r2SCAN+rVV10 predicts that LiInSe2 (LISe) [Ibam] has a net magnetic moment of 0.00 μB per atom.
r2SCAN+D3 predicts that SbBr3 (antimony(III) bromide) [R3] has a net magnetic moment of 0.00 μB per atom.
PBE gives Li2ZnSi [P63/mmc] a net magnetic moment of 0.00 μB per atom.
r2SCAN+U gives NaBaVO4 (sodium barium orthovanadate) [P3m1] a net magnetic moment of 0.00 μB per atom.
r2SCAN gives La2Ni2Zn [Immm] a net magnetic moment of 0.00 μB per atom.
r2SCAN predicts that Na3NbO4 (trisodium niobate) [P1] has a net magnetic moment of 0.00 μB per atom.
r2SCAN+U predicts that K2CoF5 [P4/mmm] has a net magnetic moment of 0.00 μB per atom.
r2SCAN+U gives TlMnO3 [Pnma] a net magnetic moment of 0.79 μB per atom.